formula; symmetry; theory; remark; formation energy [eV per atom]
CdHgZn6Te7Se; Cm; AM05; doubtful: it includes the strain energy of another functional's geometry; -0.26